Calculated properties

## Tl2SeCl6 in Fm-3m
r²SCAN + SOC results
valence spin splitting: 0.00 meV
valence spin splitting coefficient α: 0.00 eV Å
conduction spin splitting: 0.00 meV
conduction spin splitting coefficient α: 0.00 eV Å

## KNaBeCl4 in P21/m
r²SCAN + SOC results
valence spin splitting: 0.00 meV
valence spin splitting coefficient α: 0.00 eV Å
conduction spin splitting: 0.00 meV
conduction spin splitting coefficient α: 0.00 eV Å

## C10H4I2O3 in P-1
r²SCAN + SOC results
valence spin splitting: 0.00 meV
valence spin splitting coefficient α: 0.00 eV Å
conduction spin splitting: 0.00 meV
conduction spin splitting coefficient α: 0.00 eV Å

## SbS2 in P21
r²SCAN + SOC results
valence spin splitting: 2 meV
conduction spin splitting: 39 meV

## BaGeS3 in P21/c
r²SCAN + SOC results
valence spin splitting: 0.00 meV
valence spin splitting coefficient α: 0.00 eV Å
conduction spin splitting: 0.00 meV
conduction spin splitting coefficient α: 0.00 eV Å

## CaOHAt in C2/m
r²SCAN + SOC results
valence spin splitting: 0.00 meV
valence spin splitting coefficient α: 0.00 eV Å
conduction spin splitting: 0.00 meV
conduction spin splitting coefficient α: 0.00 eV Å

## HfLa2O5 in C2/c
r²SCAN + SOC results
valence spin splitting: 0.00 meV
valence spin splitting coefficient α: 0.00 eV Å
conduction spin splitting: 0.00 meV
conduction spin splitting coefficient α: 0.00 eV Å

## barium pyrovanadate (Ba2V2O7) in C2/m
r²SCAN + SOC results
valence spin splitting: 0.00 meV
valence spin splitting coefficient α: 0.00 eV Å
conduction spin splitting: 0.00 meV
conduction spin splitting coefficient α: 0.00 eV Å

## ferroelectric orthorhombic hafnium oxide
r²SCAN + SOC results
valence spin splitting: 1 meV
valence spin splitting coefficient α: 0.07 eV Å
conduction spin splitting: 88 meV

## Ca3In2Se6O18 in R-3c
r²SCAN + SOC results
valence spin splitting: 0.00 meV
valence spin splitting coefficient α: 0.00 eV Å
conduction spin splitting: 0.00 meV
conduction spin splitting coefficient α: 0.00 eV Å

## BeNa2Br4 in Pnma
r²SCAN + SOC results
valence spin splitting: 0.00 meV
valence spin splitting coefficient α: 0.00 eV Å
conduction spin splitting: 0.00 meV
conduction spin splitting coefficient α: 0.00 eV Å

## C7H10N6O8S in P-1
r²SCAN + SOC results
valence spin splitting: 0.00 meV
valence spin splitting coefficient α: 0.00 eV Å
conduction spin splitting: 0.00 meV
conduction spin splitting coefficient α: 0.00 eV Å

## Li6NBr3 in P21/c
r²SCAN + SOC results
valence spin splitting: 0.00 meV
valence spin splitting coefficient α: 0.00 eV Å
conduction spin splitting: 0.00 meV
conduction spin splitting coefficient α: 0.00 eV Å

## Ca14Zn4Al12O35 in F23
r²SCAN + SOC results
valence spin splitting: 1 meV
conduction spin splitting: 0.00 meV

## LuSe2Br2 in P-1
r²SCAN + SOC results
valence spin splitting: 0.00 meV
valence spin splitting coefficient α: 0.00 eV Å
conduction spin splitting: 0.00 meV
conduction spin splitting coefficient α: 0.00 eV Å

## HgBiKS3 in P21/m
r²SCAN + SOC results
valence spin splitting: 0.00 meV
valence spin splitting coefficient α: 0.00 eV Å
conduction spin splitting: 0.00 meV
conduction spin splitting coefficient α: 0.00 eV Å

## lutetium gallium garnet (Lu3Ga5O12) in Ia-3d
r²SCAN + SOC results
valence spin splitting: 0.00 meV
valence spin splitting coefficient α: 0.00 eV Å
conduction spin splitting: 0.00 meV
conduction spin splitting coefficient α: 0.00 eV Å

## LiGa(CO3)2 in R-3
r²SCAN + SOC results
valence spin splitting: 0.00 meV
valence spin splitting coefficient α: 0.00 eV Å
conduction spin splitting: 0.00 meV
conduction spin splitting coefficient α: 0.00 eV Å

## SnHfCa2O6 in P21/c
r²SCAN + SOC results
valence spin splitting: 0.00 meV
valence spin splitting coefficient α: 0.00 eV Å
conduction spin splitting: 0.00 meV
conduction spin splitting coefficient α: 0.00 eV Å

## K2GeSe3 in C2/m
r²SCAN + SOC results
valence spin splitting: 0.00 meV
valence spin splitting coefficient α: 0.00 eV Å
conduction spin splitting: 0.00 meV
conduction spin splitting coefficient α: 0.00 eV Å

## GaTaP2O12S in Cc
r²SCAN + SOC results
valence spin splitting: 0.00 meV
conduction spin splitting: 11 meV
conduction spin splitting coefficient α: 0.12 eV Å

## SrCl2F8 in I422
r²SCAN + SOC results
valence spin splitting: 3 meV
conduction spin splitting: 0.00 meV

## NbRb2OCl5 in I4mm
r²SCAN + SOC results
valence spin splitting: 0.00 meV
conduction spin splitting: 0.00 meV

## CdCa4O5 in C2/m
r²SCAN + SOC results
valence spin splitting: 0.00 meV
valence spin splitting coefficient α: 0.00 eV Å
conduction spin splitting: 0.00 meV
conduction spin splitting coefficient α: 0.00 eV Å